{"formula": "Mn2CoO6", "sg": "Cmce, No. 64", "xc": "r2SCAN+U+rVV10", "average spin moment per Co atom including induced moments [Bohr magnetons]": 1, "average spin moment per Mn atom including induced moments [Bohr magnetons]": 3}
{"formula": "Sn2VTa5", "sg": "P-4m2, No. 115", "xc": "DFT-r2SCAN", "average spin moment per V atom including induced moments [Bohr magnetons]": 1.66}
{"formula": "AgCoCa2N", "sg": "P4/mmm, No. 123", "xc": "DFT-r2SCAN", "average spin moment per Co atom including induced moments [Bohr magnetons]": 0.67}
{"formula": "SnMnZnF6", "sg": "P-31c, No. 163", "xc": "r2SCAN+U", "average spin moment per Mn atom including induced moments [Bohr magnetons]": 5}
{"formula": "VTl2IBr5", "sg": "Imm2, No. 44", "xc": "r2SCAN+U+rVV10", "average spin moment per V atom including induced moments [Bohr magnetons]": 1}
{"formula": "Mo2Sm2O7", "sg": "I4_1/a, No. 88", "xc": "r2SCAN+U", "average spin moment per Mo atom including induced moments [Bohr magnetons]": 2}
{"formula": "CoBa3O4", "sg": "C2/c, No. 15", "xc": "r2SCAN+U", "average spin moment per Co atom including induced moments [Bohr magnetons]": 3}
{"formula": "MnPb2LiO6", "sg": "R3, No. 146", "xc": "DFT-r2SCAN", "average spin moment per Mn atom including induced moments [Bohr magnetons]": 2.18}
{"formula": "Cu2KFr2Cl6", "sg": "C2/m, No. 12", "xc": "DFT-r2SCAN", "average spin moment per Cu atom including induced moments [Bohr magnetons]": 0.50}
{"formula": "LiVO(PO4) (lithium vanadyl phosphate)", "sg": "Pnma, No. 62", "xc": "r2SCAN+U", "average spin moment per V atom including induced moments [Bohr magnetons]": 1}
{"formula": "hexagonal gadolinium oxysulfide", "sg": "P-3m1, No. 164", "xc": "DFT-r2SCAN", "average spin moment per Gd atom including induced moments [Bohr magnetons]": 7}
{"formula": "IrAlBa2O6", "sg": "Fm-3m, No. 225", "xc": "DFT-r2SCAN", "average spin moment per Ir atom including induced moments [Bohr magnetons]": 1.99}
{"formula": "Al4TiSc", "sg": "F-43m, No. 216", "xc": "DFT-r2SCAN", "average spin moment per Ti atom including induced moments [Bohr magnetons]": 0.89}
{"formula": "VMn2Tl3F9", "sg": "P-3m1, No. 164", "xc": "r2SCAN+U", "average spin moment per Mn atom including induced moments [Bohr magnetons]": 5, "average spin moment per V atom including induced moments [Bohr magnetons]": 3}
{"formula": "AlNiZnO4", "sg": "C2/c, No. 15", "xc": "r2SCAN+U", "average spin moment per Ni atom including induced moments [Bohr magnetons]": 1}
{"formula": "Pd2EuAs2", "sg": "I4/mmm, No. 139", "xc": "r2SCAN+U", "average spin moment per Eu atom including induced moments [Bohr magnetons]": 7.01}